First-principles data

When Mg₆Bi₂AsN [#225] is calculated with r2SCAN meta-GGA (remark: has imaginary modes), the electronic permittivity is 15.6, the refractive index is 3.95, the birefringence is 0.000, the reflectance below the gap is 0.355, the electronic polarisability is 40.7 Å³ per formula unit and the highest polar longitudinal frequency is 526 cm-1.

When ludwigite-type Ni₂CoO₂(BO₃) is calculated with r²SCAN+U and HSE06, the electronic permittivity is 4.75, the ionic permittivity is 4.01, the refractive index is 2.18, the birefringence is 0.141, the reflectance below the gap is 0.138 and the electronic polarisability is 10.7 Å³ per formula unit.

We ran HSE06 hybrid DFT on Ba₂Ti₁₁O₂₄ [#1] and found that its electronic permittivity is 4.76, its refractive index is 2.18, its birefringence is 0.201, its reflectance below the gap is 0.138 and its electronic polarisability is 59.7 Å³ per formula unit.

When ZnBeTe2 [I-42d] is calculated with r²SCAN and r²SCAN+rVV10, the electronic permittivity is 7.39, the ionic permittivity is 1.98, the refractive index is 2.72, the birefringence is 0.029, the reflectance below the gap is 0.214 and the electronic polarisability is 16.3 Å³ per formula unit.

We ran HSE06 hybrid DFT on CaCu₂SnS₄ [#121] and found that its electronic permittivity is 5.94, its refractive index is 2.44, its birefringence is 0.047, its reflectance below the gap is 0.175 and its electronic polarisability is 26.4 Å³ per formula unit.

We ran HSE06 hybrid DFT on BaSr₂Y₆O₁₂ [#174] and found that its electronic permittivity is 3.73, its refractive index is 1.93, its birefringence is 0.022, its reflectance below the gap is 0.101 and its electronic polarisability is 35.8 Å³ per formula unit.

When Zn₂MnPN₄ [#121] is calculated with HSE06 hybrid DFT, the electronic permittivity is 7.68, the refractive index is 2.77, the birefringence is 0.504, the reflectance below the gap is 0.221 and the electronic polarisability is 14.1 Å³ per formula unit.

When TiVF₆ [#225] is calculated with r²SCAN+U and HSE06 (remark: has imaginary modes), the electronic permittivity is 4.46, the refractive index is 2.11, the birefringence is 0.000, the reflectance below the gap is 0.128, the electronic polarisability is 15.3 Å³ per formula unit and the highest polar longitudinal frequency is 666 cm-1.